First-principles data

Compound; Space group; Theory; Result
MnRu2Sb; R-3m; GGA-PBEsol; cell volume V (hexagonal axes, 12 atoms) 175.6 Å³
CdHgTe2; Pmn21; r²SCAN; "unit cell volume 283.0 Å³; number of formula units Z 2"
defect chalcopyrite ZnAl2Se4; -; GGA-PBE; "cell volume 347.7 Å³; number of formula units Z 2; volume per atom 24.84 Å³"
Pb3Lu2O6; R-3c; r²SCAN; "cell volume (hexagonal axes) 1096 Å³; number of atoms in the cell 66; volume per atom 16.60 Å³"
Zr6Zn2P; P-62m; PET-MAD-S 1.6 (machine-learned potential); "unit-cell volume (Z = 1) 178.7 Å³; volume per atom 19.85 Å³"
chalcopyrite CuInSe2; I-42d; B1WC; "unit cell volume 383.7 Å³; number of atoms in the cell 16; volume per atom 23.98 Å³"
ordered CuAl0.75Ga0.25Ge; I4mm; AM05; unit cell volume (24 atoms) 371.3 Å³
BaGe2As2; P42mc; r²SCAN; "cell volume 538.2 Å³; number of formula units Z 4"